First-principles data

r²SCAN gives Ag2 Pr1 Si2 (I4/mmm) an energy above the hull (EAH) of 0.0 meV atom⁻¹, a density of states at the Fermi level of 0.22 per eV per atom, an unenhanced Sommerfeld coefficient γ of 2.65 mJ/(mol K²) and a density ρ of 7.09 g/cc.